Calculated properties

When ReN2 (space group P-6m2) is calculated with DFT-r2SCAN, the cell volume V (Z = 1) is 28.26 Å³ and the volume per atom is 9.420 Å³.

When Zn3Re4Si5O6N10 (space group R3m) is calculated with DFT-PBEsol, the cell volume V (hexagonal axes) is 814.8 Å³, the number of formula units Z is 3 and the volume per atom is 9.700 Å³.

When NdBN2 (space group R-3c) is calculated with DFT-r2SCAN, the cell volume V (hexagonal axes, 72 atoms) is 885.6 Å³ and the volume per atom is 12.30 Å³.

We ran DFT-r2SCAN on NaLa5S8 (space group I-4) and found that its cell volume V (Z = 2) is 670.9 Å³.